Task: estimate the PBEsol result for rhombohedral N3WY (R3c, No. 161) (at 2.5 GPa).
Answer: frequency of the lowest Γ-point optical mode (negative values denote imaginary frequencies) 116.3 cm⁻¹, ⟨ε_∞⟩ 13.47 and mean long-wavelength refractive index 3.670

Q: What does rVV10 give for C20H14F4O4 (P-1) (at 2 GPa)?
A: The frequency of the lowest Γ-point optical mode (negative values denote imaginary frequencies) is 43.72 cm⁻¹.